Computed values

With MVS, we obtain for WSCl4 in P-1 (at 1.5 GPa) a calculated bandgap of 2.13 eV.
Calculations on cubic Ta8CoPt7Ga8 in F-43m with DFT (r2SCAN) yield a calculated bandgap of 0.00 eV.